First-principles data

tetragonal PdCo3Sc4 in P4/mmm, no. 123 by r2SCAN meta-GGA -> magnetic moment 0.17 μB/atom
monoclinic NiSiO3 in C2/c, no. 15 by r²SCAN+U -> magnetic moment 0.00 μB/atom